Calculations on (ClO2)NbF6 (Pmmn, orthorhombic) with r2SCAN+rVV10 yield a magnitude of C_Q(Cl) of 39.6 MHz, a highest ν_NQR(Cl) of 19.9 MHz, a V_zz at the O nucleus of -15.6 ×10²¹ V/m², an oxygen electric field gradient (EFG) asymmetry parameter of 0.36, a magnitude of C_Q(O) of 9.66 MHz and a highest ν_NQR(O) of 2.83 MHz.